formula & symmetry & theory & cohesive energy correction ΔE_coh from diffusion quantum Monte Carlo [eV/atom] \\
\hline
Mg3BaSi4O12 & C2 & diffusion Monte Carlo on cohesion (with LDA's fixed nodes, against r²SCAN) & 0.00 \\